First-principles data

r2SCAN+U run on Cl6CrNa3 in P-31c (remark: without LO-TO splitting) finished: highest phonon wavenumber at q = 0 (without LO–TO splitting) = 350 cm-1
HSE06 run on ordered Ta0.5Nb1.5Au in Amm2 (remark: without LO-TO splitting) finished: highest phonon wavenumber at q = 0 (without LO–TO splitting) = 259 cm-1
PBEsol run on ordered Ga0.25In0.75As in P-3m1, +3% shear, axes [1-100] and [0001] (remark: without LO-TO splitting) finished: highest phonon wavenumber at q = 0 (without LO–TO splitting) = 154 cm-1
PBEsol run on CV2Zr in Cmcm (remark: without LO-TO splitting) finished: highest phonon wavenumber at q = 0 (without LO–TO splitting) = 510 cm-1
r2SCAN run on BaO3 in Aea2 (remark: without LO-TO splitting) finished: highest phonon wavenumber at q = 0 (without LO–TO splitting) = 916 cm-1
r2SCAN+U run on Fe2MnO24P6Sb2 in R-3 (remark: without LO-TO splitting) finished: highest phonon wavenumber at q = 0 (without LO–TO splitting) = 1242 cm-1
PET-OMat-S (machine-learned potential) run on Zr4V5 in I4/mmm (remark: without LO-TO splitting) finished: highest phonon wavenumber at q = 0 (without LO–TO splitting) = 287 cm-1
rVV10 run on C6H3I3 in P2_12_12_1, under 3 GPa (remark: without LO-TO splitting) finished: highest phonon wavenumber at q = 0 (without LO–TO splitting) = 3113 cm-1
r2SCAN run on CaCo2As2 in P-3m1 (remark: without LO-TO splitting) finished: highest phonon wavenumber at q = 0 (without LO–TO splitting) = 285 cm-1
HSE06 run on Al4Ni5Ta in P4/mmm (remark: without LO-TO splitting) finished: highest phonon wavenumber at q = 0 (without LO–TO splitting) = 338 cm-1
PET-OMAD-S (machine-learned potential) run on GaAlSb2 in P3m1 (remark: without LO-TO splitting) finished: highest phonon wavenumber at q = 0 (without LO–TO splitting) = 309 cm-1
SevenNet-0 (machine-learned potential) run on Hf4ZnCu in P4/mmm (remark: without LO-TO splitting) finished: highest phonon wavenumber at q = 0 (without LO–TO splitting) = 145 cm-1